Compound & Symmetry & Theory & Result \\
\hline
Ti5NbSn2 & I4/mmm & r2SCAN meta-GGA & m(Nb) -0.13 μ_B \\
Zr$_2$RuAl$_3$ & P6$_3$/mmc & r2SCAN meta-GGA & m(Zr) 0.17 μ_B \\